First-principles data

According to DFT (r2SCAN), SrLa2F8 (space group Cm) has an average volume of strontium atoms by Bader partitioning of 17.3 Å3, an average volume of lanthanum atoms by Bader partitioning of 17.6 Å3 and an average volume of fluorine atoms by Bader partitioning of 14.6 Å3.
At the r2SCAN with HSE06's shift level, a-Si0.68B0.22Mg0.1O0.44N0.9 (remark: a learned potential made the glass) shows a calculated Tauc gap energy E_T of 4.62 eV and a n at 633 nm of 1.859.
According to DFT (PBEsol), Ti3Se4 (space group C2/m) (strained +1.2% in shear between [010] and [001]) (remark: doubtful) has a magnetic moment per atom of 0.03 μ_B/atom.
According to DFT (r2SCAN), BaAl2Ge2 (space group I4/mmm) has a ħω_p of 2.1 eV, a root-mean-square Fermi velocity of 0.44 ×10⁶ m/s, an electron–phonon coupling-weighted log-average phonon energy ħω_log of 13 meV, an Allen–Dynes root-mean-square phonon frequency ω_2 of 20 meV, an EPC constant λ × second moment of the phonon energy ⟨ω²⟩ of 130 meV² and a phonon energy at which the cumulative electron-phonon coupling λ(ω) reaches half its total of 14 meV.